Simulation summary

According to r²SCAN+rVV10, NaSnF3 (R-3) has a total spin moment of 0.00 μB per formula unit.

According to BEEF-vdW, Cu₆Fe₂ZrS₈ (No. 115) (remark: not the ground state) has a magnetic moment of 6.39 μB/formula unit.

According to DFT-r2SCAN, OsAlO₄ (No. 14) (remark: other calculations of this phase find no net moment) has a magnetic moment of 1.04 μB per formula unit.

At the DFT-r2SCAN level, fergusonite CeNbO₄ shows a magnetic moment of 1.00 μB/formula unit.